Simulation summary

- rhombohedral NaBiTe2 (R-3m): GGA-PBE cell volume V (hexagonal axes) 402.6 Å³, number of formula units Z 3
- tetragonal In4Sn3Pb (I-42m): GGA-PBEsol unit cell volume 433.3 Å³, number of formula units Z 2
- Ag3In3Te5Se (Cm): HSE unit cell volume (Z = 2) 637.4 Å³, volume per atom 26.56 Å³
- ZrRhP (Pnma): GGA-PBEsol unit-cell volume (Z = 4) 179.4 Å³
- L12 Pd3Pb: rev-vdW-DF2 unit-cell volume (Z = 1) 67.92 Å³
- rhombohedral CoPt3Al4 (R3): r²SCAN-L volume of the unit cell (hexagonal axes, Z = 3) 337.4 Å³
- orthorhombic TlCu4Se3 (Pnnm): r²SCAN volume of the unit cell 626.9 Å³, number of formula units Z 4
- PtCo5Al6 (Cmmm): r²SCAN unit cell volume 285.8 Å³, number of atoms in the cell 24
- rhombohedral Na4CeDy3S8 (R-3m): r²SCAN cell volume V (hexagonal axes) 1111 Å³, number of formula units Z 3
- orthorhombic Sc2Zr3Ge4 (Pnma): r²SCAN unit cell volume (36 atoms) 713.5 Å³
- tetragonal CrPdAu6 (P4/mmm): r²SCAN unit cell volume (Z = 1) 135.7 Å³
- monoclinic Ba6BiB3S12 (P2_1/c): vdW-DF3-opt2 conventional cell volume (Z = 4) 2196 Å³, volume per atom 24.96 Å³